Calculated properties

At the GFN1-xTB (tight binding) level, Ge5C3 in Pmm2 shows a unit cell volume of 121.0 Å³ and a number of atoms in the cell of 8.

At the LAK level, intermetallic CaScCu₂Ga₂ in P3̄m1 shows a cell volume V of 115.4 Å³ and a number of formula units Z of 1.

According to r2SCAN meta-GGA, K₄P₂S₆ in C2/m has a cell volume V of 750.5 Å³ and a number of formula units Z of 2.

At the PET-OMAD-S (machine-learned potential) level, V₂GaC MAX phase shows a volume of the conventional unit cell of 92.47 Å³, a number of atoms in the cell of 8 and a volume per atom of 11.56 Å³.

At the vdW-DF3-opt2 level, KCdCl₃ (potassium cadmium chloride) in R3̄m shows a volume of the unit cell (hexagonal axes) of 896.7 Å³ and a number of formula units Z of 6.

According to SevenNet-l3i5+D3(BJ) (machine-learned potential), Hf₂TiS₄Se₂ in P3m1 has a unit cell volume (9 atoms) of 192.9 Å³.

At the MACE-MPA-0 (machine-learned potential) level, LiHTaNbO₆ in R3 shows a volume of the conventional unit cell (hexagonal axes) of 333.4 Å³ and a number of atoms in the cell of 30.

At the r2SCAN meta-GGA level, Sr₂BiTaO₆ (strontium bismuth tantalum oxide) in P2₁ shows a unit-cell volume of 298.8 Å³ and a number of atoms in the cell of 20.

At the BEEF-vdW level, ordered Mg₀.₂₅Cd₀.₇₅Po in P4̄3m shows a volume of the unit cell (8 atoms) of 323.6 Å³ and a volume per atom of 40.45 Å³.

According to PET-OMat-S (machine-learned potential), K2ZnCl2Br2 in I4/mmm has a volume of the conventional unit cell of 416.8 Å³ and a number of formula units Z of 2.

According to SevenNet-l3i5 (machine-learned potential), NaLaTa₂O₆ (sodium lanthanum tantalum oxide) in P4/mmm has a unit cell volume of 132.1 Å³ and a number of atoms in the cell of 10.

According to r2SCAN meta-GGA, ScHfZr2O in P4/mmm has a cell volume V of 92.10 Å³ and a number of atoms in the cell of 5.

According to r2SCAN+U+rVV10, Rb₂CrCl₄ (rubidium chromium chloride) in I4/mmm has a volume of the unit cell (14 atoms) of 394.7 Å³.

At the r2SCAN+rVV10 level, VTeS₂ in P2/m shows a unit cell volume (8 atoms) of 178.6 Å³ and a volume per atom of 22.33 Å³.

At the DFT (PBEsol) level, Sb3Te4 in P63/m shows a conventional cell volume (Z = 2) of 441.8 Å³.

At the PET-MAD-S 1.6 (machine-learned potential) level, GeSi₅C₆ in P3m1 shows a cell volume (Z = 1) of 127.4 Å³.

At the MACE-MPA-0+D3(BJ) (machine-learned potential) level, BaSrSc₂S₆ (barium strontium scandium sulfide) in Cm shows a unit cell volume of 491.0 Å³ and a number of atoms in the cell of 20.

According to r2SCAN meta-GGA, Sc2NF3 in Pn-3m has a volume of the unit cell (Z = 2) of 133.8 Å³.

According to SevenNet-0 (machine-learned potential), Ba3ScTi2O9 in P-3m1 has a unit cell volume (Z = 1) of 205.6 Å³ and a volume per atom of 13.71 Å³.

At the r2SCAN meta-GGA level, intermetallic La₃Pd₄Zn₄ in Immm shows a unit-cell volume of 451.0 Å³, a number of atoms in the cell of 22 and a volume per atom of 20.50 Å³.

According to HSE06 hybrid DFT, Y₄HfZrN₆ (yttrium hafnium zirconium nitride) in C2/m has a unit cell volume of 321.1 Å³ and a number of formula units Z of 2.

At the DFT (PBE) level, KScSn2O6 in Pmm2 shows a unit cell volume (Z = 1) of 140.6 Å³.

According to PET-OMAD-S (machine-learned potential), ordered In₀.₅Al₀.₅Sb in R3̄m has a unit cell volume (hexagonal axes, 12 atoms) of 302.9 Å³.

According to r2SCAN+SOC, LaPtSi2 in Cmcm has a volume of the conventional unit cell (16 atoms) of 314.4 Å³.

At the r2SCAN meta-GGA level, Ba₂MoTcO₆ (barium molybdenum technetium oxide) in I4/mmm shows a unit cell volume of 528.4 Å³ and a number of formula units Z of 4.

At the AFQMC level, KBaAs (potassium barium arsenide) in F4̄3m shows a cell volume V (12 atoms) of 469.3 Å³ and a volume per atom of 39.11 Å³.

According to PET-MAD-S 1.6 (machine-learned potential), LiVO₃ (lithium vanadium oxide) in R3̄ has a conventional cell volume (hexagonal axes, Z = 6) of 291.2 Å³.

At the r2SCAN meta-GGA level, Ga₃AlNAs₃ in Amm2 shows a unit cell volume (Z = 2) of 314.9 Å³ and a volume per atom of 19.68 Å³.

According to r2SCAN meta-GGA, V₃GaN (vanadium gallium nitride) in Cmcm has a unit cell volume (20 atoms) of 236.8 Å³.

At the PET-MAD-S 1.6+D3(BJ) (machine-learned potential) level, Hf₂GeSiO₈ in P4̄m2 shows a conventional cell volume of 140.6 Å³ and a number of formula units Z of 1.

According to DFT (PBE), SnSiO4 in P2 (remark: doubtful: this method may have relaxed the cell to another structure than the given one) has a unit cell volume of 271.0 Å³ and a number of atoms in the cell of 18.

At the vdW-DF3-opt2 level, CaS₃ (calcium sulfide) in Aea2 shows a volume of the unit cell (Z = 4) of 346.0 Å³ and a volume per atom of 21.63 Å³.